Calculated properties

monoclinic CrCoLa2O6 [P21/c], T = 600 K by r²SCAN+U => median free path ℓ of the phonons that carry heat 17 nm, median group velocity vg of the heat carriers 3.1 km s⁻¹, median lifetime of the phonons responsible for heat conduction 4.8 ps